## S2Se2TeZn5 (R3m)
PBEsol results
enthalpy of formation: -0.63 eV/atom

## Mg4As2N (I4/mmm)
r2SCAN results
enthalpy of formation: -0.72 eV/atom

## CrO6OsSr2 (R32)
r2SCAN+U results
enthalpy of formation: -2.45 eV/atom

## AgAuInPd (P3m1)
SevenNet-0 (machine-learned potential) results
enthalpy of formation: -0.13 eV/atom